DFT results

Ag6Au in R-3m | DFT-r2SCAN | ΔH$_f$: 0.00 eV atom⁻¹
sodium iridium oxide Na$_3$Ir$_2$O$_6$ in R$\bar{3}$ | DFT-r2SCAN | ΔH$_f$: -1.25 eV atom⁻¹
barium cobalt silicide BaCoSi$_2$ in Pmmn | r2SCAN+rVV10 | ΔH$_f$: -0.49 eV atom⁻¹
intermetallic Y$_2$Zn$_7$In in P$\bar{4}$m2 | DFT-r2SCAN | ΔH$_f$: -0.37 eV atom⁻¹